{"compound": "As4CdIn2SeTl2", "space_group": "R3m, #160", "method": "MACE-MPA-0+D3(BJ) (machine-learned potential)", "unit cell volume (hexagonal axes) [Å³]": 883.5, "number of atoms in the cell": 30}
{"compound": "CoNi2Pt3Ti3", "space_group": "Imm2, #44", "method": "r2SCAN", "unit cell volume [Å³]": 263.9, "number of formula units Z": 2}
{"compound": "PtBiSe", "space_group": "Pmn21", "method": "BEEF-vdW", "unit cell volume [Å³]": 150.3, "number of atoms in the cell": 6}
{"compound": "In5Mg3Ni4", "space_group": "P-43m, #215", "method": "r2SCAN", "volume of the unit cell (12 atoms) [Å³]": 229.4, "volume per atom [Å³]": 19.12}
{"compound": "CoPdSi", "space_group": "P-62m, #189", "method": "PBEsol", "unit cell volume [Å³]": 110.1, "number of formula units Z": 3}
{"compound": "Al4NbZr", "space_group": "F-43m, #216", "method": "r2SCAN-L", "unit-cell volume [Å³]": 395.4, "number of atoms in the cell": 24, "volume per atom [Å³]": 16.47}
{"compound": "CoNi2Sb3", "space_group": "R-3c, #167", "method": "LDA", "volume of the conventional unit cell (hexagonal axes) [Å³]": 581.4, "number of formula units Z": 6}
{"compound": "Al4PdPt", "space_group": "P4/mmm, #123", "method": "r2SCAN", "volume of the conventional unit cell (6 atoms) [Å³]": 102.6}
{"compound": "MoGe2 (molybdenum digermanide)", "space_group": "Pnma, #62", "method": "r2SCAN", "volume of the conventional unit cell [Å³]": 188.8, "number of atoms in the cell": 12}
{"compound": "B4Cu4Se7Te", "space_group": "P1, #1", "method": "HSE06", "cell volume [Å³]": 281.9, "number of formula units Z": 1}
{"compound": "CsCrBr3", "space_group": "C2/c", "method": "r2SCAN+rVV10", "unit cell volume [Å³]": 625.6, "number of atoms in the cell": 20}
{"compound": "AlGa2P3", "space_group": "I-4m2, #119", "method": "PBEsol", "volume of the unit cell (12 atoms) [Å³]": 242.6}
{"compound": "MnNb2S4", "space_group": "Pc, #7", "method": "r2SCAN+rVV10", "unit-cell volume (14 atoms) [Å³]": 246.0}
{"compound": "O4VW", "space_group": "C2/m, #12", "method": "r2SCAN+U", "unit-cell volume (24 atoms) [Å³]": 303.6, "volume per atom [Å³]": 12.65}
{"compound": "S6Sb2Si", "space_group": "C2, #5", "method": "r2SCAN+rVV10", "conventional cell volume [Å³]": 459.9, "number of atoms in the cell": 18}
{"compound": "ZnTe (zinc telluride)", "method": "bond-order (force field)", "unit-cell volume [Å³]": 219.1, "number of atoms in the cell": 8, "volume per atom [Å³]": 27.39}